DFT results

With DFT (r2SCAN), we obtain for HfNiSi₂ [Cmcm] a unit cell volume of 227.9 Å³ and a number of atoms in the cell of 16. With vdW-DF2, we obtain for SnSeS [P3m1] a unit cell volume (6 atoms) of 171.6 Å³. With PBE+D3(BJ), we obtain for O₃I [P1̄] a unit cell volume (Z = 4) of 224.2 Å³. With DFT (PBEsol), we obtain for CsCO₃ [R3̄c] a unit-cell volume (hexagonal axes, 30 atoms) of 695.2 Å³. Calculations on CuInSn₂O₆ [R3] with r²SCAN+rVV10 yield a unit cell volume (hexagonal axes, 30 atoms) of 366.7 Å³ and a volume per atom of 12.22 Å³. With DFT (r2SCAN), we obtain for Cr2NiIn [C2/m] a unit cell volume (Z = 16) of 980.5 Å³ and a volume per atom of 15.32 Å³. Calculations on NaPtPS₄ [I4/mcm] with hybrid DFT (HSE06) yield a unit cell volume (28 atoms) of 686.5 Å³. Calculations on Sr₂ZrPbO₆ [Pmma] with hybrid DFT (HSE06) yield a cell volume V of 283.5 Å³, a number of formula units Z of 2 and a volume per atom of 14.17 Å³. Calculations on Ge₂NI [Pmn2₁] with rev-vdW-DF2 yield a conventional cell volume (Z = 2) of 172.4 Å³ and a volume per atom of 21.56 Å³. With hybrid DFT (HSE06), we obtain for SrHfIrAl [F-43m] a unit cell volume of 304.2 Å³ and a number of formula units Z of 4. Calculations on beta-MoSi₂ with PET-MAD-S 1.6 (machine-learned potential) yield a volume of the unit cell of 119.1 Å³ and a number of atoms in the cell of 9. With DFT (r2SCAN), we obtain for CoZn2Al6 [P-62m] a unit cell volume of 132.3 Å³ and a number of formula units Z of 1. Calculations on Ir₇In [Fm3̄m] with DFT (PBEsol) yield a unit cell volume of 467.1 Å³, a number of formula units Z of 4 and a volume per atom of 14.60 Å³. With r²SCANh, we obtain for BiTaO₄ [Pnna] a unit cell volume of 330.5 Å³, a number of formula units Z of 4 and a volume per atom of 13.77 Å³. With GFN1-xTB (tight binding), we obtain for SiC [P6₃/mmc] a cell volume of 38.25 Å³, a number of formula units Z of 2 and a volume per atom of 9.563 Å³. With MACE-MPA-0 (machine-learned potential), we obtain for ZrHfO4 [R-3m] a unit cell volume (hexagonal axes) of 200.9 Å³, a number of formula units Z of 3 and a volume per atom of 11.16 Å³.